r2SCAN meta-GGA predicts that CoY4Si2 (space group P-3) has a total magnetic moment of 1.25 μB per formula unit. r2SCAN meta-GGA predicts that NiLaSi2 (space group Cmcm) has a net moment per formula unit of 0.00 μB.